DFT results

r2SCAN meta-GGA gives orthorhombic In3Pd2Sr in Cmcm a n(Pd 4d) per atom summed over filled states of 9.4, an E_F-referenced center of mass of the occupied Pd 4d partial DOS of -3.19 eV, a n(In 5s) per atom summed over filled states of 1.2, an E_F-referenced center of mass of the occupied In 5s partial DOS of -5.82 eV, a n(In 5p) per atom summed over filled states of 2.2 and an E_F-referenced center of mass of the occupied In 5p partial DOS of -2.84 eV.

r2SCAN meta-GGA predicts that trigonal AuTa3V8 in P3m1 has a n(Ta 5d) per atom summed over filled states of 4.0, an E_F-referenced center of mass of the occupied Ta 5d partial DOS of -1.83 eV, a n(V 3d) per atom summed over filled states of 4.0, an E_F-referenced center of mass of the occupied V 3d partial DOS of -1.55 eV, a n(Au 5d) per atom summed over filled states of 9.4 and an E_F-referenced center of mass of the occupied Au 5d partial DOS of -5.47 eV.

r2SCAN meta-GGA predicts that tetragonal SeSiU in I4/mmm has a n(U 6d) per atom summed over filled states of 2.7, a n(U 5f) per atom summed over filled states of 2.9, an E_F-referenced center of mass of the occupied U 5f partial DOS of -0.73 eV, a n(Si 3p) per atom summed over filled states of 2.5, an E_F-referenced center of mass of the occupied Si 3p partial DOS of -2.44 eV and a n(Se 4p) per atom summed over filled states of 4.3.

r2SCAN+rVV10 gives KAg2Zn2Cl7 in R32 a n(Cl 3p) per atom summed over filled states of 5.7 and an occupied Cl 3p band center relative to the valence band maximum of -2.06 eV.

r2SCAN meta-GGA gives hexagonal FePd3 in P63/mmc a n(Fe 3d) per atom summed over filled states of 6.3, an E_F-referenced center of mass of the occupied Fe 3d partial DOS of -3.97 eV, a n(Pd 4d) per atom summed over filled states of 9.4 and an E_F-referenced center of mass of the occupied Pd 4d partial DOS of -2.89 eV.

r2SCAN+rVV10 gives monoclinic C9H6BrClS in P21/c a n(C 2p) per atom summed over filled states of 3.1, a n(H 1s) per atom summed over filled states of 0.7, an occupied H 1s band center relative to the valence band maximum of -6.29 eV, a n(S 3p) per atom summed over filled states of 3.9, an occupied S 3p band center relative to the valence band maximum of -3.58 eV and a n(Br 4p) per atom summed over filled states of 5.2.

r2SCAN meta-GGA predicts that tetragonal Ca4SrZn in P4/mmm has a n(Zn 3d) per atom summed over filled states of 10 and an E_F-referenced center of mass of the occupied Zn 3d partial DOS of -7.12 eV.

r2SCAN+rVV10 predicts that C10H26Cl2N6NiO8 in P-1 has a n(N 2p) per atom summed over filled states of 3.5, an occupied N 2p band center relative to the valence band maximum of -5.00 eV, a n(H 1s) per atom summed over filled states of 0.5, an occupied H 1s band center relative to the valence band maximum of -6.73 eV, a n(Ni 3d) per atom summed over filled states of 8.2 and an occupied Ni 3d band center relative to the valence band maximum of -0.98 eV.

r2SCAN+rVV10 gives HgCdSe2 in R3m a n(Hg 5d) per atom summed over filled states of 10, an E_F-referenced center of mass of the occupied Hg 5d partial DOS of -6.51 eV, a n(Cd 4d) per atom summed over filled states of 10, an E_F-referenced center of mass of the occupied Cd 4d partial DOS of -8.19 eV, a n(Se 4p) per atom summed over filled states of 5.1 and an E_F-referenced center of mass of the occupied Se 4p partial DOS of -2.36 eV.

r2SCAN meta-GGA gives monoclinic Mn3P2Ti in C2/m a n(Ti 3d) per atom summed over filled states of 3.0, an E_F-referenced center of mass of the occupied Ti 3d partial DOS of -2.07 eV, a n(Mn 3d) per atom summed over filled states of 5.9, an E_F-referenced center of mass of the occupied Mn 3d partial DOS of -2.48 eV, a n(P 3p) per atom summed over filled states of 3.9 and an E_F-referenced center of mass of the occupied P 3p partial DOS of -5.09 eV.

r2SCAN+rVV10 gives Gd2Sc2BI5 in C2/m a n(Gd 5d) per atom summed over filled states of 2.1, an occupied Gd 5d band center relative to the valence band maximum of -2.81 eV, a n(Gd 4f) per atom summed over filled states of 7.0, an occupied Gd 4f band center relative to the valence band maximum of -5.48 eV, a n(Sc 3d) per atom summed over filled states of 1.8 and an occupied Sc 3d band center relative to the valence band maximum of -2.39 eV.

r2SCAN meta-GGA gives Zr3Cu2 in P4/mmm a n(Zr 4d) per atom summed over filled states of 3.2, an E_F-referenced center of mass of the occupied Zr 4d partial DOS of -1.77 eV, a n(Cu 3d) per atom summed over filled states of 9.6 and an E_F-referenced center of mass of the occupied Cu 3d partial DOS of -3.41 eV.

r2SCAN meta-GGA gives tetragonal Rh4Y3Zn in P4/mmm a n(Y 4d) per atom summed over filled states of 2.0, an E_F-referenced center of mass of the occupied Y 4d partial DOS of -2.49 eV, a n(Rh 4d) per atom summed over filled states of 8.5, an E_F-referenced center of mass of the occupied Rh 4d partial DOS of -2.34 eV, a n(Zn 3d) per atom summed over filled states of 10 and an E_F-referenced center of mass of the occupied Zn 3d partial DOS of -7.05 eV.

r2SCAN+rVV10 predicts that orthorhombic AuMgRbSe2 in Cmme has a n(Rb 4p) per atom summed over filled states of 6.0, an occupied Rb 4p band center relative to the valence band maximum of -10.93 eV, a n(Au 5d) per atom summed over filled states of 9.6, an occupied Au 5d band center relative to the valence band maximum of -3.03 eV, a n(Se 4p) per atom summed over filled states of 5.1 and an occupied Se 4p band center relative to the valence band maximum of -2.09 eV.

r2SCAN+rVV10 predicts that monoclinic As2Ba3P2Zn2 in C2/m has a n(Ba 5p) per atom summed over filled states of 6.0, an E_F-referenced center of mass of the occupied Ba 5p partial DOS of -13.57 eV, a n(Zn 3d) per atom summed over filled states of 10, an E_F-referenced center of mass of the occupied Zn 3d partial DOS of -7.35 eV, a n(As 4s) per atom summed over filled states of 1.8 and an E_F-referenced center of mass of the occupied As 4s partial DOS of -10.53 eV.

r2SCAN meta-GGA gives YPd2Sn2 in P4/nmm a n(Y 4d) per atom summed over filled states of 1.9, an E_F-referenced center of mass of the occupied Y 4d partial DOS of -2.08 eV, a n(Pd 4d) per atom summed over filled states of 9.3, an E_F-referenced center of mass of the occupied Pd 4d partial DOS of -3.51 eV, a n(Sn 5s) per atom summed over filled states of 1.3 and an E_F-referenced center of mass of the occupied Sn 5s partial DOS of -7.95 eV.

r2SCAN meta-GGA gives rhombohedral Ca2Ga2LaZn2 in R-3m a n(La 5d) per atom summed over filled states of 2.4, an E_F-referenced center of mass of the occupied La 5d partial DOS of -2.02 eV, a n(La 4f) per atom summed over filled states of 0.1, an E_F-referenced center of mass of the occupied La 4f partial DOS of -1.36 eV, a n(Zn 3d) per atom summed over filled states of 9.9 and an E_F-referenced center of mass of the occupied Zn 3d partial DOS of -7.40 eV.

r2SCAN+rVV10 gives TlCdPaBr6 in P-31c a n(Pa 5f) per atom summed over filled states of 1.9, an occupied Pa 5f band center relative to the valence band maximum of -1.51 eV, a n(Br 4p) per atom summed over filled states of 5.3 and an occupied Br 4p band center relative to the valence band maximum of -4.14 eV.

r2SCAN meta-GGA predicts that Pu2C3-type C3Yb2 has a n(Yb 5d) per atom summed over filled states of 1.7, an E_F-referenced center of mass of the occupied Yb 5d partial DOS of -4.72 eV, a n(Yb 4f) per atom summed over filled states of 13.6, an E_F-referenced center of mass of the occupied Yb 4f partial DOS of -0.57 eV, a n(C 2p) per atom summed over filled states of 3.0 and an E_F-referenced center of mass of the occupied C 2p partial DOS of -4.96 eV.

r2SCAN meta-GGA predicts that Mg14ZrBi in P-6m2 has a n(Zr 4d) per atom summed over filled states of 4.1, an E_F-referenced center of mass of the occupied Zr 4d partial DOS of -0.98 eV, a n(Bi 6s) per atom summed over filled states of 1.9, an E_F-referenced center of mass of the occupied Bi 6s partial DOS of -11.51 eV, a n(Bi 6p) per atom summed over filled states of 4.7 and an E_F-referenced center of mass of the occupied Bi 6p partial DOS of -3.35 eV.

r2SCAN meta-GGA gives quaternary Heusler CoGaMnNi a n(Ga 4s) per atom summed over filled states of 1.3, an E_F-referenced center of mass of the occupied Ga 4s partial DOS of -7.67 eV, a n(Ga 4p) per atom summed over filled states of 2.8 and an E_F-referenced center of mass of the occupied Ga 4p partial DOS of -3.88 eV.

r2SCAN meta-GGA gives Sc2PdSi3 in Cm a n(Sc 3d) per atom summed over filled states of 2.0, an E_F-referenced center of mass of the occupied Sc 3d partial DOS of -2.12 eV, a n(Pd 4d) per atom summed over filled states of 9.3, an E_F-referenced center of mass of the occupied Pd 4d partial DOS of -4.34 eV, a n(Si 3p) per atom summed over filled states of 3.0 and an E_F-referenced center of mass of the occupied Si 3p partial DOS of -3.96 eV.

r2SCAN meta-GGA predicts that cubic KO3Sb in Fd-3m has a n(K 3p) per atom summed over filled states of 6.0, an occupied K 3p band center relative to the valence band maximum of -11.50 eV, a n(Sb 5s) per atom summed over filled states of 0.7, an occupied Sb 5s band center relative to the valence band maximum of -7.94 eV, a n(Sb 5p) per atom summed over filled states of 1.1 and an occupied Sb 5p band center relative to the valence band maximum of -4.39 eV.

r2SCAN+U predicts that double perovskite NiO6ReSr2 has a n(Ni 3d) per atom summed over filled states of 8.1, an E_F-referenced center of mass of the occupied Ni 3d partial DOS of -4.78 eV, a n(Re 5d) per atom summed over filled states of 4.1, an E_F-referenced center of mass of the occupied Re 5d partial DOS of -6.46 eV, a n(O 2p) per atom summed over filled states of 5.1 and an E_F-referenced center of mass of the occupied O 2p partial DOS of -4.74 eV.